DFT results

SrNiF4 [Cmc21] was studied in r2SCAN+U and HSE06, where its highest longitudinal piezoelectric constant e equals 0.88 C/m2, its absolute value of the hydrostatic piezoelectric charge coefficient equals 1.5 pC/N, its maximum longitudinal piezoelectric voltage coefficient equals 187 mV m/N, its maximum thickness-mode electromechanical coupling coefficient k_t² equals 7.5 %, its largest squared electromechanical coupling factor for thickness-shear vibration equals 43.5 % and its largest effective e31 of a substrate-clamped film equals 1.79 C/m2.
Within r2SCAN+U and HSE06, Be3Mn4Si3O12Se [P-43n] is found to have a highest longitudinal piezoelectric constant e of 0.22 C/m2, a maximum longitudinal piezoelectric strain coefficient of 2.0 pC/N, a largest shear piezoelectric strain coefficient of 3.5 pC/N, an absolute value of the hydrostatic piezoelectric charge coefficient of 0.0 pC/N, a maximum longitudinal piezoelectric voltage coefficient of 33.7 mV m/N and a maximum thickness-mode electromechanical coupling coefficient k_t² of 0.4 %.
Within DFT-r2SCAN, YInWO6 [P42nm] is found to have a highest longitudinal piezoelectric constant e of 0.44 C/m2, a maximum longitudinal piezoelectric strain coefficient of 2.4 pC/N, a largest shear piezoelectric strain coefficient of 5.1 pC/N, an absolute value of the hydrostatic piezoelectric charge coefficient of 2.2 pC/N, a maximum longitudinal piezoelectric voltage coefficient of 9.9 mV m/N and a maximum thickness-mode electromechanical coupling coefficient k_t² of 0.3 %.
CdAlSbTe [R3m] was studied in r2SCAN+rVV10 and r2SCAN, where its highest longitudinal piezoelectric constant e equals 0.10 C/m2, its maximum longitudinal piezoelectric strain coefficient equals 1.3 pC/N, its largest shear piezoelectric strain coefficient equals 1.2 pC/N, its absolute value of the hydrostatic piezoelectric charge coefficient equals 0.7 pC/N, its maximum longitudinal piezoelectric voltage coefficient equals 12.4 mV m/N and its maximum thickness-mode electromechanical coupling coefficient k_t² equals 0.1 %.
Au3TaTe4 [P-43m] was studied in r2SCAN+rVV10 and r2SCAN, where its highest longitudinal piezoelectric constant e equals 0.18 C/m2, its maximum longitudinal piezoelectric strain coefficient equals 5.3 pC/N, its largest shear piezoelectric strain coefficient equals 9.2 pC/N, its absolute value of the hydrostatic piezoelectric charge coefficient equals 0.0 pC/N, its maximum longitudinal piezoelectric voltage coefficient equals 55.6 mV m/N and its maximum thickness-mode electromechanical coupling coefficient k_t² equals 0.6 %.
CeZrF7 [P21] was studied in r2SCAN+U and HSE06, where its highest longitudinal piezoelectric constant e equals 0.23 C/m2, its maximum longitudinal piezoelectric strain coefficient equals 7.5 pC/N, its largest shear piezoelectric strain coefficient equals 8.5 pC/N, its absolute value of the hydrostatic piezoelectric charge coefficient equals 4.1 pC/N, its maximum longitudinal piezoelectric voltage coefficient equals 92.4 mV m/N and its maximum thickness-mode electromechanical coupling coefficient k_t² equals 1.1 %.
Within DFT-r2SCAN, Cu2GaAlS4 [I-42m] is found to have a highest longitudinal piezoelectric constant e of 0.09 C/m2, a maximum longitudinal piezoelectric strain coefficient of 0.8 pC/N, a largest shear piezoelectric strain coefficient of 1.7 pC/N, an absolute value of the hydrostatic piezoelectric charge coefficient of 0.0 pC/N, a maximum longitudinal piezoelectric voltage coefficient of 10.8 mV m/N and a maximum thickness-mode electromechanical coupling coefficient k_t² of 0.1 %.
SrRuTeO6 [P312] was studied in r2SCAN and HSE06, where its highest longitudinal piezoelectric constant e equals 0.12 C/m2, its maximum longitudinal piezoelectric strain coefficient equals 1.3 pC/N, its largest shear piezoelectric strain coefficient equals 2.7 pC/N, its absolute value of the hydrostatic piezoelectric charge coefficient equals 0.0 pC/N, its maximum longitudinal piezoelectric voltage coefficient equals 12.3 mV m/N and its maximum thickness-mode electromechanical coupling coefficient k_t² equals 0.1 %.